DFT results

## La4Ni3O10 (space group Cmce), (001) surface, ending in half a plane of O over O
r²SCAN results
isotropic part of the surface stress tensor (positive for tension): 1.5 N/m

## Co-Ga-Al compound Co3GaAl2 (space group P4/mmm, No. 123), (001) face, outermost layer half a layer of Ga, subsurface Co
r²SCAN results
isotropic part of the surface stress tensor (positive for tension): 2.2 N/m

## (001)-oriented SrSnSiS4 surface (space group P21/m, No. 11), outermost layer Sn, subsurface S
r²SCAN results
isotropic part of the surface stress tensor (positive for tension): -0.1 N/m

## strontium peroxide (SrO2) (space group Pnma, No. 62), (100) face, outermost layer SrO2, subsurface SrO2
r²SCAN results
isotropic part of the surface stress tensor (positive for tension): 0.4 N/m

## yttrium titanium oxide YTi2O5 (space group Pmmn, No. 59), (111) face, outermost layer O, subsurface O, O and TiO
r²SCAN results
isotropic part of the surface stress tensor (positive for tension): 0.5 N/m

## strontium iron ruthenium oxide SrFeRuO6 (space group P312, No. 149), (11-22) face, outermost layer O, subsurface 2 O
r2SCAN+U results
isotropic part of the surface stress tensor (positive for tension): 0.6 N/m

## In2Te (space group P-3m1), (10-10) surface, ending in In over Te
r2SCAN+rVV10 results
isotropic part of the surface stress tensor (positive for tension): 0.3 N/m

## Ca2Pd2Ga (space group C2/c), (11-1) surface, ending in Ga over Ca
r²SCAN results
isotropic part of the surface stress tensor (positive for tension): 0.8 N/m

## zirconium gallium carbide Zr4GaC3 (space group P63/mmc, No. 194), (10-10) face, outermost layer Ga (out of Zr2GaC2), subsurface 2 Zr (out of Zr4C2), 2 C (out of Zr2GaC2), Zr2Ga (out of Zr2GaC2), Zr2C2 (out of Zr4C2), Zr2C2 (out of Zr2GaC2) and Zr2GaC2
r²SCAN results
isotropic part of the surface stress tensor (positive for tension): 1.3 N/m

## shandite-type Ni3Sn2S2 (space group R-3m), (0001) surface, ending in half a plane of Sn over S
r²SCAN results
isotropic part of the surface stress tensor (positive for tension): 1.3 N/m

## (100)-oriented L21 ThAu2In surface, outermost layer half a layer of Au, subsurface ThIn
r²SCAN results
isotropic part of the surface stress tensor (positive for tension): 0.3 N/m

## PbSnTe2 (space group P4/mmm), (110) surface, ending in PbSnTe2 over PbSnTe2
r2SCAN+rVV10 results
isotropic part of the surface stress tensor (positive for tension): 0.0 N/m

## (100)-oriented C15 GdFe2 surface, outermost layer half a layer of Gd, subsurface 2 Fe
r²SCAN results
isotropic part of the surface stress tensor (positive for tension): 1.0 N/m

## Y-Co-Ru compound Y2CoRu3 (space group R-3m, No. 166), (01-12) face, outermost layer half a layer of CoRu, subsurface Y
r²SCAN results
isotropic part of the surface stress tensor (positive for tension): 3.1 N/m

## (001)-oriented zinc silicate-IV surface, outermost layer 2 O, subsurface Zn
r²SCAN results
isotropic part of the surface stress tensor (positive for tension): 0.2 N/m

## Ir-Cu-Zn compound IrCuZn2 (space group P4/mmm, No. 123), (100) face, outermost layer half a layer of CuZn, subsurface IrZn
r²SCAN results
isotropic part of the surface stress tensor (positive for tension): 1.9 N/m

## Ti-Co-Ni-Ir compound TiCoNiIr (space group Pmmm, No. 47), (111) face, outermost layer TiCoNiIr, subsurface TiCoNiIr
r²SCAN results
isotropic part of the surface stress tensor (positive for tension): 2.0 N/m

## (10-17)-oriented InSb2Te4 surface (space group R-3m, No. 166), outermost layer Te, subsurface SbTe
r2SCAN+rVV10 results
isotropic part of the surface stress tensor (positive for tension): 0.1 N/m

## PtGeSeS2 (space group C2/m), (20-1) surface, ending in Se over Pt
r2SCAN+rVV10 results
isotropic part of the surface stress tensor (positive for tension): 0.0 N/m

## thulium nickel germanide TmNiGe (space group Pnma, No. 62), (100) face, outermost layer Tm, subsurface NiGe
r²SCAN results
isotropic part of the surface stress tensor (positive for tension): 1.3 N/m

## (10-11)-oriented delafossite EuCuO2 surface, outermost layer half a layer of Eu, subsurface O
r²SCAN results
isotropic part of the surface stress tensor (positive for tension): -0.4 N/m

## Ir-In compound IrIn2 (space group Fddd, No. 70), (010) face, outermost layer half a layer of Ir2In2, subsurface In
r²SCAN results
isotropic part of the surface stress tensor (positive for tension): 1.7 N/m

## CoPd5 (space group Cmmm), (010) surface, ending in 2 Pd over CoPd
r²SCAN results
isotropic part of the surface stress tensor (positive for tension): 2.1 N/m

## Y5ZrN6 (space group C2/m), (010) surface, ending in Y2N2 over YZrN2
r²SCAN results
isotropic part of the surface stress tensor (positive for tension): 0.5 N/m

## tin telluride Sn5Te6 (space group R-3m, No. 166), (01-12) face, outermost layer half a layer of Sn, subsurface Sn, Te, Te, Te, Sn, Sn and Te
r2SCAN+rVV10 results
isotropic part of the surface stress tensor (positive for tension): 0.1 N/m

## PZT 50/50 (Pb2ZrTiO6) (space group I4mm, No. 107), (100) face, outermost layer 2 O, subsurface Pb2ZrTiO2
r²SCAN results
isotropic part of the surface stress tensor (positive for tension): 0.7 N/m

## strontium rhodium germanide SrRh2Ge2 (space group I4/mmm, No. 139), (101) face, outermost layer half a layer of Sr, subsurface Rh
r²SCAN results
isotropic part of the surface stress tensor (positive for tension): 0.9 N/m

## zinc nickel oxide Zn2NiO4 (space group Imma, No. 74), (101) face, outermost layer half a layer of Zn, subsurface Zn and 4 O
r²SCAN results
isotropic part of the surface stress tensor (positive for tension): -0.8 N/m

## ruthenium dioxide (RuO2) (space group P42/mnm, No. 136), (101) face, outermost layer O, subsurface Ru
r²SCAN results
isotropic part of the surface stress tensor (positive for tension): 0.7 N/m

## zinc beryllium oxide Zn3BeO4 (space group Pmn21, No. 31), (110) face, outermost layer BeO, subsurface ZnO
r²SCAN results
isotropic part of the surface stress tensor (positive for tension): -0.7 N/m

## scandium tin silicide Sc5Sn3Si (space group P63/mcm, No. 193), (10-10) face, outermost layer Sn, subsurface Sc
r²SCAN results
isotropic part of the surface stress tensor (positive for tension): 1.3 N/m

## Ho2Pd2In (space group P4/mbm), (201) surface, ending in Pd over Ho
r²SCAN results
isotropic part of the surface stress tensor (positive for tension): 0.9 N/m